Calculations on hole-type charge carriers in YSb$_{3}$S$_{6}$ (P2$_{1}$/m) with r²SCAN + SOC (remark: The undoped crystal's own electrons and holes change the coefficient by 10 μV/K or more up to 10¹⁸ per cm³ at 900 K, and the second set's often at heavier doping and lower temperature too. Those values hang on the gap, and on giving electrons and holes the same relaxation time. r2SCAN usually makes a gap too narrow. HSE06 gives these bands a gap of 1.49 eV) yield a S (900 K, doping 1e+18 cm⁻³) of 565 μV/K, a S (900 K, doping 1e+19 cm⁻³) of 443 μV/K, a S (900 K, doping 1e+20 cm⁻³) of 246 μV/K and a S (900 K, doping 1e+21 cm⁻³) of 70 μV/K.
Calculations on electrons in InAsSe3 (C2/m) with HSE06 + SOC yield a S (900 K, doping 1e+18 cm⁻³) of -432 μV/K, a S (900 K, doping 1e+19 cm⁻³) of -367 μV/K and a S (900 K, doping 1e+20 cm⁻³) of -182 μV/K.